Simulation summary

Formula & Symmetry & Case & Functional & Remark & Result & experimental value \\
\hline
film of YSb (100) (Fm$\bar{3}$m) on ZnO (10$\bar{1}$0) (P6$_3$mc) & - & - & r²SCAN+rVV10 & this method failed a lab check: work of separation & interface separation energy 1.19 J m⁻² & - \\
Na$_2$NiF$_4$ & Pbca, No. 61 & - & r²SCAN+U & - & Na-site V$_{zz}$ 0.47 ×10²¹ V/m²; asymmetry parameter η of the Na EFG tensor 0.31; magnitude of the Na quadrupole coupling constant 1.18 MHz; max. NQR freq. (Na) 0.599 MHz; Ni-site V$_{zz}$ -3.81 ×10²¹ V/m²; asymmetry parameter η of the Ni EFG tensor 0.07 & - \\
Sr$_3$Sc$_3$Sb$_4$ & P2$_1$/m, No. 11 & - & DFT-r2SCAN & - & ρ 4.67 g cm⁻³; formation energy ΔE$_{cp}$ relative to the most competing phases 78 meV atom⁻¹; crystal binding energy relative to isolated atoms 3.82 eV/atom; total DOS at the Fermi energy 0.30 per eV per atom & - \\
Fr2YbF4 & I4/mmm & - & DFT-r2SCAN & - & saturation magnetization 0.010 T & - \\
NaH$_2$I & Pmmn, No. 59 & - & r²SCAN+rVV10 & - & electron band mass 0.39 m0 & - \\
Ta$_4$Mn$_3$Co & Pmmm, No. 47 & - & DFT-r2SCAN & - & Ta 5d contribution to N(E$_F$) in states per eV per Ta atom 0.22; Mn 3d contribution to N(E$_F$) in states per eV per Mn atom 0.24; Co 3d contribution to N(E$_F$) in states per eV per Co atom 0.18 & - \\
NbRuMo4 & Cmm2 & - & DFT-PBEsol & - & softest optical mode frequency at q = 0 (negative if unstable) -101.6 cm^-1 & - \\
C9H4ClErN2O8 & P-1 & - & r²SCAN+rVV10 & - & Er–O nearest-neighbor distance 2.17 Å & - \\
LaF3 & P63/mmc & - & DFT-r2SCAN & - & ratio of bulk to shear moduli (K/G) 3.47; compressional wave velocity 5.33 km/s; shear-wave speed c$_s$ 2.43 km/s; average sound velocity 2.74 km/s; Debye temperature θ$_D$ 341 K; κ$_L$,min 0.99 W/m·K & LaF3 (hexagonal, P-3c1): Debye temperature 392 K \\
Ta$_3$Ir$_4$Zn & P4/mmm, No. 123 & - & DFT-r2SCAN & - & calculated band gap 0.00 eV & - \\
film of CdS (10$\bar{1}$0) (P6$_3$mc) on AgInTe$_2$ (001) (I$\bar{4}$2d) & - & - & r²SCAN+rVV10 & - & interface separation energy 0.391 J m⁻²; smallest cross-interface atomic separation 2.55 Å; interface dipole -0.340 eV & - \\
TlEu(CO3)2 & C2/c & - & DFT-r2SCAN & - & average Bader charge of Tl 0.85 e; average Bader charge of Eu 2.20 e; average Bader charge of C 2.36 e; average Bader charge of O -1.30 e & - \\
Nd$_3$Co$_{13}$B$_2$ & P6/mmm, No. 191 & - & DFT-r2SCAN & - & mean Nd Bader volume 17.6 Å3; mean Co Bader volume 13.0 Å3; mean B Bader volume 8.5 Å3 & - \\
Fr$_2$TeBr$_4$Cl$_2$ & I4/mmm, No. 139 & - & r²SCAN+rVV10 shifted to the HSE06 gap & - & ordinary refractive index at 589 nm 2.37; n (E ∥ c, λ = 589 nm) 2.13 & - \\
apatite-type Ba$_2$La$_3$Si$_3$O$_{12}$F & - & 600 K & DFT-r2SCAN & - & median mean free path of heat-carrying phonons 21 nm; median velocity of the phonons responsible for heat conduction 2.7 km/s; median lifetime of heat-carrying phonons 6.7 ps & - \\
Pb5Te4I & I4/m & (001) surface & DFT-r2SCAN & - & surface formation energy 0.18 J m⁻² & - \\